Calculated properties

Crystal	Symmetry	Method	Remark	Result
triclinic C$_{4}$H$_{10}$N$_{4}$O$_{2}$	No. 2	PET-OMat-S+D3(BJ) (machine-learned potential)	-	unit cell volume 333.0 Å³; number of atoms in the cell 40
orthorhombic K$_{2}$Zn$_{3}$Cd$_{5}$P$_{2}$As$_{4}$	No. 42	DFT-HSE06	-	cell volume 1570 Å³; number of atoms in the cell 64
Hf2Zr3Ge2Sb2	Cmcm	r²SCAN+rVV10	-	unit cell volume 720.4 Å³; number of atoms in the cell 36
tetragonal LiFeP	No. 129	DFT-PBEsol	-	cell volume V 77.38 Å³; number of atoms in the cell 6
trigonal AuBiTe$_{2}$	No. 156	DFT (LDA)	-	unit-cell volume (4 atoms) 141.4 Å³; volume per atom 35.35 Å³
LaMn16Rh15Si16	Cm	DFT-r2SCAN	-	conventional cell volume (Z = 2) 1381 Å³; volume per atom 14.39 Å³
Mo4Ru	C2/m	DFT-r2SCAN	-	cell volume 152.6 Å³; number of atoms in the cell 10; volume per atom 15.26 Å³
rhombohedral CsI$_{3}$ (cesium triiodide)	No. 166	DFT-r2SCAN	-	conventional cell volume (hexagonal axes, Z = 3) 584.8 Å³; volume per atom 48.73 Å³
orthorhombic Au$_{4}$Hg$_{3}$	No. 71	DFT-HSE06	doubtful: it relaxed to a cell whose proportions differ from the given one's by over 8%	cell volume (Z = 2) 268.3 Å³
tetragonal Cs$_{2}$GeI$_{2}$Br$_{2}$	No. 139	r²SCAN+rVV10	-	volume of the unit cell (Z = 2) 604.5 Å³
hexagonal Ni$_{6}$SnGeSi	No. 174	DFT-PBE	-	volume of the conventional unit cell 115.9 Å³; number of formula units Z 1
monoclinic PdAu$_{2}$	No. 12	SevenNet-l3i5 (machine-learned potential)	-	unit-cell volume (12 atoms) 206.1 Å³
cubic Pd$_{3}$Al$_{7}$	No. 229	DFT-PBEsol	-	volume of the conventional unit cell (Z = 4) 659.5 Å³; volume per atom 16.49 Å³
tetragonal CsGe$_{2}$Ta$_{8}$Te$_{8}$	No. 89	r²SCAN+rVV10	-	cell volume V 525.4 Å³; number of formula units Z 1
tetragonal ScBiV$_{2}$O$_{8}$	No. 119	DFT-PBEsol	-	cell volume 310.7 Å³; number of formula units Z 2; volume per atom 12.95 Å³
trigonal MgBeZnSe$_{3}$	No. 156	DFT-PBEsol	-	conventional cell volume (6 atoms) 130.0 Å³
SiGe5Sb8	Pm	PET-OMat-S (machine-learned potential)	-	unit cell volume 474.2 Å³; number of atoms in the cell 14; volume per atom 33.87 Å³
rhombohedral In$_{6}$AlP$_{5}$Sb$_{2}$	No. 160	DFT-PBEsol	-	volume of the conventional unit cell (hexagonal axes) 1138 Å³; number of formula units Z 3; volume per atom 27.11 Å³
orthorhombic SrPdHg$_{4}$	No. 63	DFT-r2SCAN	-	conventional cell volume 591.4 Å³; number of atoms in the cell 24
rhombohedral Al$_{4}$BP$_{5}$	No. 160	GFN1-xTB (tight binding)	-	volume of the unit cell (hexagonal axes) 588.7 Å³; number of formula units Z 3
orthorhombic TaRh	No. 51	DFT-r2SCAN	-	conventional cell volume (12 atoms) 187.5 Å³
hexagonal La$_{2}$Se$_{2}$HF	No. 187	DFT-HSE06	-	volume of the conventional unit cell (6 atoms) 122.4 Å³; volume per atom 20.39 Å³
tetragonal FeBr$_{2}$F	No. 131	r²SCAN+rVV10	-	cell volume 177.7 Å³; number of formula units Z 2; volume per atom 22.21 Å³
Ba7SrCr8F40	P1	r²SCAN+U	-	unit cell volume (56 atoms) 774.5 Å³; volume per atom 13.83 Å³
trigonal Ba$_{2}$NiF$_{6}$	No. 164	DFT-HSE06	-	volume of the unit cell 130.7 Å³; number of formula units Z 1
tetragonal W$_{3}$Mo$_{2}$Ru	No. 123	PET-OMAD-S (machine-learned potential)	-	volume of the unit cell 91.39 Å³; number of formula units Z 1; volume per atom 15.23 Å³
orthorhombic Zr$_{4}$AlC$_{2}$	No. 63	DFT-r2SCAN	-	unit cell volume (28 atoms) 468.7 Å³
triclinic Li$_{2}$FeW$_{3}$O$_{12}$	No. 2	r²SCAN+U	-	unit cell volume 387.7 Å³; number of atoms in the cell 36
trigonal SrCd$_{2}$Sb$_{2}$	No. 164	PET-OMAD-S (machine-learned potential)	-	volume of the conventional unit cell (5 atoms) 147.8 Å³
orthorhombic BaMoON$_{2}$	No. 20	DFT-r2SCAN	-	cell volume 861.6 Å³; number of atoms in the cell 60
orthorhombic Cd$_{3}$Hg$_{2}$STe$_{4}$	No. 44	DFT-PBEsol	-	conventional cell volume 644.0 Å³; number of formula units Z 2
trigonal AgInI$_{4}$	No. 164	DFT (LDA)	-	unit cell volume (Z = 2) 381.7 Å³